{"formula": "Br1 Cl5 Ir2", "sg": "Cm", "xc": "r2SCAN meta-GGA", "B0 [GPa]": 20}
{"formula": "Ag2 S1 Se3 Si1 Zn1", "sg": "Cm", "case": "-1.6% (100) biaxial strain", "xc": "HSE06 hybrid DFT", "V/N [Å3/atom]": 23.1}
{"formula": "HfCo5", "sg": "Cmmm", "xc": "r2SCAN + spin-orbit coupling", "spin magnetisation [T]": 1.10}
{"formula": "Hf2Nb2WC5", "sg": "R3m", "case": "R3m order with 10% unlike pairs", "xc": "r2SCAN meta-GGA", "volumetric mass density [g/cm³]": 11.35, "avg. NN distance rNN [Å]": 2.243, "lattice parameter along the a axis [Å]": 3.195, "c-axis lattice parameter [Å]": 78.13}
{"formula": "Ba1 Ga2 O4", "sg": "C2", "xc": "r2SCAN shifted to the HSE06 gap", "RI (long-wavelength limit)": 1.71, "ε∞": 2.91, "index of refraction n for 589 nm light": 1.73, "long-wavelength birefringence": 0.051, "birefringence at 589 nm": 0.052, "Abbe number": 40}
{"formula": "In4 Ni2 Sc3", "sg": "P-6", "xc": "r2SCAN meta-GGA", "energy liberated by reaction with solid Al [eV per Al atom]": 0.73, "first-step mass gain due to Al uptake [%]": 5.1}
{"formula": "Ag2 Bi1 La1 O2 Se2", "sg": "P4mm", "case": "conduction-band electrons", "xc": "HSE06 + spin-orbit coupling", "Seebeck coefficient at 900 K and a carrier concentration of 1e+18 cm⁻³ [μV K⁻¹]": -431, "Seebeck coefficient at 900 K and a carrier concentration of 1e+19 cm⁻³ [μV K⁻¹]": -272, "Seebeck coefficient at 900 K and a carrier concentration of 1e+20 cm⁻³ [μV K⁻¹]": -109}
{"formula": "Cd4 Mg1 Te5", "sg": "I-4m2", "xc": "r2SCAN+rVV10", "% change in a per 1% change in cell volume": 0.33, "percent change in lattice parameter c per 1% change in volume": 0.34}
{"formula": "Sr4Mg3Pd2", "sg": "C2/m", "xc": "r2SCAN meta-GGA", "V/N [Å3/atom]": 31.5}
{"formula": "InP", "sg": "F-43m", "case": "Sb migration by the interstitial mechanism, zinc-blende, charge +1", "xc": "HSE06 hybrid DFT", "3D migration barrier [eV]": 1.09}
{"formula": "SrSnO3", "sg": "C2/m", "xc": "r2SCAN meta-GGA", "electron occupation of the 5s subshell per tin atom": 0.7, "mean energy of the filled tin 5s states measured from the valence band edge [eV]": -5.95, "electron occupation of the 5p subshell per tin atom": 0.9, "mean energy of the filled tin 5p states measured from the valence band edge [eV]": -3.20, "electron occupation of the 2p subshell per oxygen atom": 5.1, "mean energy of the filled oxygen 2p states measured from the valence band edge [eV]": -1.56}
{"formula": "Sc2 Se1 Te1", "sg": "P-6m2", "xc": "r2SCAN meta-GGA", "shear modulus [GPa]": 44.8, "elastic modulus [GPa]": 112, "Poisson ratio": 0.25, "volumetric mass density [g/cm³]": 5.33, "K [GPa]": 72.8, "universal anisotropy factor AU": 0.81}
{"formula": "Cd4 Mg1 S5", "sg": "I-4m2", "xc": "r2SCAN meta-GGA", "computed Eg [eV]": 1.89}
{"formula": "As1 Bi1 Cd2 O6", "sg": "Cmc21", "xc": "HSE06 hybrid DFT", "computed Eg [eV]": 3.70}
{"formula": "Ca4 S1 Sb2", "sg": "I4/mmm", "xc": "HSE06 hybrid DFT", "ΔHf [eV per atom]": -1.40}
{"formula": "Cu4 In1 La2 Sn3", "sg": "P-4m2", "xc": "r2SCAN meta-GGA", "CIE L*": 77, "a* coordinate in CIELAB color space": 0.00, "colour coordinate b*": 3, "chroma (C*ab)": 3}
{"formula": "Al1 Bi2 Cs2 Li1", "sg": "Ibam", "xc": "r2SCAN+rVV10", "mean energy of the filled bismuth 6p states measured from the valence band edge [eV]": -1.49}
{"formula": "Fe1 Rh5 Zn4", "sg": "P4/mmm", "xc": "r2SCAN meta-GGA", "bandwidth of hyperbolic dispersion [eV]": 0.00, "average imaginary part of the interband relative permittivity (800–2500 nm)": 26}
{"formula": "Ge3 O8 Sn1", "sg": "Immm", "case": "vacancy on the germanium sublattice, Wyckoff 2b, (x, y, z) = (0, 0.5, 0.5)", "xc": "r2SCAN with HSE06 band edges", "remark": "further charges may be stable", "(4−/3−) transition level above the valence band [eV]": 2.37, "(4−/3−) transition level below the conduction band [eV]": 0.91}
{"formula": "Ba1 Si1", "sg": "Cmcm", "xc": "r2SCAN meta-GGA", "Fermi-level density of states [per eV per atom]": 0.38}
{"formula": "Co3 Pt1 Si4", "sg": "R3", "xc": "r2SCAN meta-GGA", "resistivity ρ at 300 K [μΩ cm]": 44.7}
{"formula": "C1 Ge4 Si1", "sg": "I-4m2", "case": "3 GPa", "xc": "SCAN", "DOS within ~0.2 eV of EF [states/eV per atom]": 0.047}
{"formula": "Ag1 F8 Li2 Sn1", "sg": "Cmmm", "xc": "r2SCAN shifted to the HSE06 gap", "RI (long-wavelength limit)": 1.57, "ε∞": 2.48, "index of refraction n for 589 nm light": 1.64, "long-wavelength birefringence": 0.272, "birefringence at 589 nm": 0.409, "direct absorption onset at α = 1 μm⁻¹ [eV]": 3.08}
{"formula": "C1 In1 Sc2 Y1", "sg": "P4/mmm", "xc": "r2SCAN meta-GGA", "mean Bader effective charge QB of Y [e]": 1.62, "mean Bader effective charge QB of Sc [e]": 1.54, "mean Bader effective charge QB of In [e]": -2.30, "mean Bader effective charge QB of C [e]": -2.39}